First-principles data

Q: What does DFT-r2SCAN give for Ni2Pt (Immm)?
A: The states at the Fermi level is 1.12 per eV per atom.

Task: estimate the r²SCAN+rVV10 result for K₂SrThSe₄ (P2/m).
Answer: quadrupole coupling size (Th) 1222 MHz and highest NQR line (Th) 323 MHz

Q: What does WC give for NdCuSn3 (I4mm) (remark: not the ground state)?
A: The net moment is 0.75 μB/atom.

Q: What does DFT-r2SCAN give for ZrRh₂Au (P4/mmm)?
A: The absorption of a small sphere in water (400 to 700 nm) is 6.6 μm²/μm³ and the absorption of a small sphere in water (700 to 1350 nm) is 3.8 μm²/μm³.

Q: What does DFT-r2SCAN give for BeSnAsP (Cc) (remark: signs depend on the cell's orientation)?
A: The Pockels coefficient (r23) is 1.35 pm/V, the Pockels coefficient (r13) is -1.25 pm/V, the Pockels coefficient (r42) is 0.83 pm/V, the Pockels coefficient (r51) is -0.78 pm/V, the Pockels coefficient (r53) is 0.18 pm/V and the Pockels coefficient (r11) is -0.10 pm/V.

Q: What does DFT-r2SCAN give for Ag₂ZnSnS₄ (I4̄)?
A: The refractive indices for light polarised (across c) is 2.607 and the refractive indices for light polarised (along c) is 2.587.

Q: What does DFT-r2SCAN give for Pt₄Ag₃ (Cm)?
A: The resistivity times mean free path along worst axis is 18.4 ×10⁻¹⁶ Ω m².

Q: What does DFT-r2SCAN give for Ti₄InC₂Bi (P6̄m2)?
A: The electrons per atom (filled shells, Ti 3d) is 2.8, the band centre from the Fermi level (filled shells, Ti 3d) is -2.48 eV, the electrons per atom (filled shells, In 5s) is 1.2, the band centre from the Fermi level (filled shells, In 5s) is -5.45 eV, the electrons per atom (filled shells, In 5p) is 2.3 and the band centre from the Fermi level (filled shells, In 5p) is -2.75 eV.

Task: estimate the DFT-r2SCAN result for Co₈SiB amorphous alloy (remark: a learned potential made the glass; some cells are partly ordered; this method failed its lab check).
Answer: vibrational thermal conductivity at 300 K 0.94 W/(m K)

Task: estimate the DD-r²SCANH result for H₂SO₄ (C2/c) (1.5 GPa).
Answer: calculated smallest direct gap 11.87 eV

Q: What does r²SCAN+rVV10 give for C₈H₇NdO₉ (P1̄)?
A: The energy of formation is -1.09 eV/atom.

Q: What does DFT-r2SCAN give for Nb₃Mo₃Al₂ (101̄1) (R32)?
A: The adsorption energy of H2O by r2SCAN is -0.92 eV, the adsorption energy of NH3 by r2SCAN is -1.12 eV and the adsorption energy of H2O less that of NH3 by r2SCAN is 0.199 eV.

Task: estimate the r²SCAN+rVV10 with HSE06 band edges result for the interface between Tl(0001) and Y₂SiO₅(001).
Answer: electron barrier 2.84 eV

Task: estimate the DFT-r2SCAN result for CoWN₂ (Cmcm).
Answer: volume 9.8 Å³/atom

Q: What does DFT-r2SCAN give for a neutral Hg-on-Zn antisite (site 3 of 3) in Hg2Zn3Se2Te3 (Cm) (30-atom cell)?
A: The mean outward shift of the defect site's first shell of neighbours is 0.159 Å and the largest shift of a host atom is 0.163 Å.

Task: estimate the DFT-r2SCAN result for Tl₂F₃ (C2/m).
Answer: volume 19.8 Å³/atom

Q: What does DFT-HSE06 give for ordered MoBr₃.₅Cl₀.₅ (Cm)?
A: The net moment is 0.20 μB/atom.

Q: What does DFT-r2SCAN give for UNiGe (Pnma)?
A: The bulk modulus is 94 GPa.

Task: estimate the PBEsol+DMFT at 600 K with a fixed double counting, paramagnetic result for YFeB (P4/nmm) (double counting: fixed, bands: pbesol, kelvin: 600).
Answer: paramagnet's gap by DMFT 0.0 eV, mass enhancement by DMFT 1.71, electronic heat capacity coefficient γ by DMFT, per formula unit 17.8 mJ/(mol K²), paramagnet's largest lasting local moment along one axis by DMFT 0.76 μB and largest instantaneous local moment along one axis by DMFT 1.89 μB

Task: estimate the DFT-r2SCAN result for Na₃Mg₂SbS₆ (C2/m).
Answer: nearest neighbours (Sb–S) 2.52 Å, nearest neighbours (Mg–S) 2.62 Å and nearest neighbours (Na–S) 2.84 Å

Q: What does r²SCAN + SOC give for SrMg₅Bi₄ (P3̄m1)?
A: The r2SCAN gap with the coupling is 0.07 eV.

Task: estimate the r²SCAN+U result for CaFeVO4 (P21/c).
Answer: shear modulus 95 GPa and Young's modulus 243 GPa

Q: What does DFT-HSE06 give for Pd2Cu7Sn3 (Imm2) (on the lattice of Ni2Cu7Sn3)?
A: The density of states within about 0.4 eV of the Fermi level is 0.237 states/eV per atom.

Task: estimate the DFT-r2SCAN result for Cs₂AsOF₅ (I4mm).
Answer: distance to the next valence band 0.00 eV

Q: What does DFT-r2SCAN give for Mn₅AuS₈ (F4̄3m)?
A: The unscreened plasma energy of free electrons is 2.03 eV, the lowest plasmon is 19.82 eV, the sunlight absorbed by an opaque piece is 62 %, the daylight through a 10 nm film is 46 % and the mean interband ε2 from 800 to 2500 nm is 12.

Q: What does DFT-r2SCAN give for NdP₃O₉ (C222₁)?
A: The hole mass (along b) is 1.9 m_e and the hole mass (along a) is 3.2 m_e.

Task: estimate the revTPSS result for ScPt5Sb (P4/mmm).
Answer: calculated band gap 0.00 eV

Q: What does mBEEF give for AuCu I?
A: The density of states within about 0.2 eV of the Fermi level is 0.261 states/eV per atom and the mean Fermi velocity is 10.01 10⁵ m/s.

Q: What does r²SCAN+rVV10 give for a film of tetragonal InGaAs₂(100) [zincblende (110)] on cubic GaAs(110)?
A: The work of separation is 1.63 J/m², the shortest distance across is 2.43 Å and the interface dipole is 0.07 eV.

Q: What does DD-RSH-CAM give for the point defect v_N in orthorhombic BeSiN₂ (Pna2₁) (Wyckoff position 4a (0.08, 0.62, 0.37))?
A: The transition level above valence band (+3/+1) is 1.57 eV, the transition level below conduction band (+3/+1) is 5.93 eV, the transition level above valence band (+1/0) is 5.13 eV, the transition level below conduction band (+1/0) is 2.37 eV, the transition level above valence band (0/-1) is 5.58 eV and the transition level below conduction band (0/-1) is 1.93 eV.

Q: What does r²SCAN+rVV10 give for ZnGa₂Te₃S (P1)?
A: The distance to the next valence band is 0.02 eV.

Task: estimate the DFT-HSE06 result for Y_Hf-Hᵢ in ordered Hf₀.₅Zr₀.₅O₂ (Pc) (compositionally ordered alloy) (remark: shallow levels aren't counted).
Answer: highest stable charge 1 e and lowest stable charge -2 e